DFT results

CGe₃Si₄ in P4̄3m
functional: GFN1-xTB (tight binding)
volume of the conventional unit cell (8 atoms): 155.9 Å³

Bi₂O₆Te in Ccce
functional: r²SCAN
volume of the conventional unit cell (Z = 4): 519.2 Å³

LuCuCdAs2 in P3m1
functional: PET-MAD-S 1.6 (machine-learned potential)
volume of the conventional unit cell: 107.5 Å³
number of formula units Z: 1
volume per atom: 21.50 Å³

AsGeTe₂Zr₂ in P4̄m2
functional: r²SCAN+rVV10
volume of the conventional unit cell (6 atoms): 142.1 Å³

AlIn₂Sb₃ in I4̄m2
functional: PET-OMAD-S (machine-learned potential)
volume of the conventional unit cell (Z = 2): 391.5 Å³

ordered Cs₀.₅Na₀.₅AlTeS in C2/m
functional: r²SCAN+rVV10
volume of the conventional unit cell: 986.6 Å³
number of atoms in the cell: 32
volume per atom: 30.83 Å³

Nb₂Rh in Fmmm
functional: PBEsol
volume of the conventional unit cell: 194.0 Å³
number of atoms in the cell: 12

InO₄Os in P2₁/c
functional: PBEsol
remark: doubtful
volume of the conventional unit cell (12 atoms): 141.6 Å³
volume per atom: 11.80 Å³

Hf₂S₃Te₃V in P3m1
functional: r²SCAN+rVV10
volume of the conventional unit cell (9 atoms): 224.9 Å³
volume per atom: 24.99 Å³

CsZnAlF6 in P312
functional: AM05
volume of the conventional unit cell: 154.7 Å³
number of atoms in the cell: 9
volume per atom: 17.19 Å³

MnFeF6 in C2/m
functional: r²SCAN+U
volume of the conventional unit cell: 557.4 Å³
number of formula units Z: 4
volume per atom: 17.42 Å³

Bi₂Fe₂H₂O₁₀Zn in P2₁/c
functional: r²SCAN+U
volume of the conventional unit cell (Z = 2): 415.1 Å³
volume per atom: 12.21 Å³

BaGaF5 in C2/c
functional: PBEsol
volume of the conventional unit cell: 492.7 Å³
number of atoms in the cell: 28
volume per atom: 17.59 Å³

CeIrGeO in P4/nmm
functional: r²SCAN
volume of the conventional unit cell: 138.6 Å³
number of formula units Z: 2

MgPo in F-43m
functional: r²SCAN
volume of the conventional unit cell (Z = 4): 295.0 Å³

MgZrTa2O8 in P2
functional: r²SCAN
volume of the conventional unit cell: 139.5 Å³
number of atoms in the cell: 12
volume per atom: 11.63 Å³